First-principles data

Q: What does r2SCAN, from the optical spectrum give for BaTaS3 (space group P63/mmc)?
A: The plasma energy of the free electrons is 2.57 eV.

Q: What does r2SCAN, from the optical spectrum give for ScPt2Zn (space group Fm-3m, no. 225)?
A: The plasma energy of the free electrons is 7.16 eV.

Task: estimate the r2SCAN, from the optical spectrum result for Sr2Cu3O5 (space group Immm, no. 71).
Answer: plasma energy of the free electrons 3.33 eV

Q: What does r2SCAN+rVV10, from the optical spectrum give for CsMgPo3 (space group Cmcm, no. 63)?
A: The plasma energy of the free electrons is 5.12 eV.

Task: estimate the r2SCAN+rVV10, from the optical spectrum result for Ca2Tl2N (space group P-3m1, no. 164) (wavelength: 633, thickness: 10).
Answer: plasma energy of the free electrons 3.53 eV

Task: estimate the r2SCAN, from the optical spectrum result for Ba5Ac2Nb16O40 (space group P2/m, no. 10) (wavelength: 555, thickness: 200).
Answer: plasma energy of the free electrons 2.50 eV

Q: What does r2SCAN, from the optical spectrum give for C14 CaAl2 (space group P63/mmc, no. 194)?
A: The plasma energy of the free electrons is 4.84 eV.

Q: What does r2SCAN, from the optical spectrum give for Mg3Pd4Tl (space group Im-3m, no. 229)?
A: The plasma energy of the free electrons is 5.62 eV.

Task: estimate the r2SCAN, from the optical spectrum result for MgPdP (space group F-43m, no. 216).
Answer: plasma energy of the free electrons 6.02 eV

Q: What does r2SCAN, from the optical spectrum give for ordered Ca2Mg0.5Hg2.5 (space group P4/mmm, no. 123)?
A: The plasma energy of the free electrons is 6.09 eV.

Q: What does r2SCAN, from the optical spectrum give for ScPtSi (space group Pnma, no. 62)?
A: The plasma energy of the free electrons is 3.89 eV.

Task: estimate the r2SCAN, from the optical spectrum result for CsNb3S6 (space group P-31m, no. 162).
Answer: plasma energy of the free electrons 3.19 eV